* SbI5 [P-1], at 6 gigapascals: rev-vdW-DF2 near-Fermi-level density of states (DOS, window half-width ≈ 0.4 eV) 0.659 states/eV per atom
* Ba2HfTe4 [P21/m]: r²SCAN+rVV10 K/μ 3.13, longitudinal sound velocity v_L 2.49 km s⁻¹, v_t 1.18 km s⁻¹, average sound velocity 1.32 km s⁻¹, θ_D 116 K, κ_L,min 0.23 W m⁻¹ K⁻¹
* Ba4InSbO8 [Cmmm]: DFT-r2SCAN Ba 5p orbital occupancy per atom 5.9, DOS-weighted average of E − E_VBM over occupied Ba 5p states -10.61 eV, In 5s orbital occupancy per atom 0.6, DOS-weighted average of E − E_VBM over occupied In 5s states -4.94 eV, In 5p orbital occupancy per atom 0.7, DOS-weighted average of E − E_VBM over occupied In 5p states -3.14 eV
* AgMg2InS4 [I-42m], (001)-oriented surface, half a plane of AgIn termination above 2 S, from the bulk band edges: DFT-r2SCAN surface ionization energy 7.0 eV
* AgCdInSe3 [Cc]: TPSSh (remark: doubtful: it includes the strain energy of another functional's geometry) relative energy taking the Cm atomic ordering with 71% unlike-species pairs as zero -0.384 meV/atom
* C14 Laves phase TaFe2: DFT-r2SCAN saturation magnetisation μ_0M_s 1.24 T, P(E_F) 36 %
* Cd4N2Se [I-4], (100) surface: DFT-r2SCAN surface formation energy 0.5 J/m²
* Au8In [I4/mmm]: DFT-r2SCAN DOS at E_F with SOC 0.30 per eV per atom